Calculated properties

Within r2SCAN+U+rVV10, monoclinic UTiI$_6$ in C2/m, no. 12 is found to have an E$_{hull}$ of 30 meV atom⁻¹, a D$_{calc}$ of 5.31 g/cc and an energy of formation including the spin-orbit interaction of -1.050 eV atom⁻¹.
trigonal YRhNpO$_6$ in P-31c, no. 163 was studied in DFT (r2SCAN), where its E$_{hull}$ equals 18 meV atom⁻¹, its cohesive energy equals 6.17 eV atom⁻¹, its D$_{calc}$ equals 7.29 g/cc and its energy of formation including the spin-orbit interaction equals -2.758 eV atom⁻¹.
Within r2SCAN+U+rVV10, orthorhombic Tl$_2$MnCl$_3$F in Immm, no. 71 is found to have an E$_{hull}$ of 12 meV atom⁻¹, a D$_{calc}$ of 5.72 g/cc and an energy of formation including the spin-orbit interaction of -1.592 eV atom⁻¹.
monoclinic C$_{12}$H$_{16}$Cl$_4$N$_2$Pd in C2/m, no. 12 was studied in r2SCAN+rVV10, where its E$_{hull}$ equals 138 meV atom⁻¹, its cohesive energy equals 4.50 eV atom⁻¹ and its D$_{calc}$ equals 1.85 g/cc.
Cs2Pd3US6 in Fmmm, orthorhombic was studied in r2SCAN+rVV10, where its E$_{hull}$ equals 0.0 meV atom⁻¹, its cohesive energy equals 4.43 eV atom⁻¹, its D$_{calc}$ equals 5.39 g/cc and its energy of formation including the spin-orbit interaction equals -1.152 eV atom⁻¹.
Within r2SCAN+rVV10, orthorhombic CsZnScSe$_3$ in Cmcm, no. 63 is found to have an E$_{hull}$ of 0.0 meV atom⁻¹, a cohesive energy of 4.02 eV atom⁻¹ and a D$_{calc}$ of 4.83 g/cc.
orthorhombic BaCl$_2$·H$_2$O in Pnma, no. 62 was studied in DFT (r2SCAN), where its E$_{hull}$ equals 1 meV atom⁻¹, its cohesive energy equals 4.03 eV atom⁻¹ and its D$_{calc}$ equals 3.32 g/cc. Experiment gives BaCl2·H2O (Pnma) a density of 3.28 g/cm³ (orthorhombic).
Within DFT (r2SCAN), tetragonal Na$_6$CdO$_4$ in P4$_2$/nmc, no. 137 is found to have an E$_{hull}$ of 0.0 meV atom⁻¹, a cohesive energy of 3.09 eV atom⁻¹ and a D$_{calc}$ of 3.31 g/cc.
orthorhombic CsCeMnTe$_3$ in Cmcm, no. 63 was studied in r2SCAN+rVV10, where its E$_{hull}$ equals 0.0 meV atom⁻¹, its cohesive energy equals 4.02 eV atom⁻¹, its D$_{calc}$ equals 5.14 g/cc and its energy of formation including the spin-orbit interaction equals -1.325 eV atom⁻¹.
Within DFT (r2SCAN), rhombohedral K$_2$TlGaF$_6$ in R-3, no. 148 is found to have an E$_{hull}$ of 25 meV atom⁻¹, a cohesive energy of 4.00 eV atom⁻¹, a D$_{calc}$ of 4.51 g/cc and an energy of formation including the spin-orbit interaction of -2.790 eV atom⁻¹.
trigonal NiGa$_2$Se$_4$ in P-3m1, no. 164 was studied in r2SCAN+rVV10, where its E$_{hull}$ equals 0.0 meV atom⁻¹, its cohesive energy equals 3.72 eV atom⁻¹ and its D$_{calc}$ equals 5.42 g/cc.
distorted inverse spinel LiCuVO$_4$ was studied in r2SCAN+U, where its E$_{hull}$ equals 1 meV atom⁻¹ and its D$_{calc}$ equals 4.33 g/cc.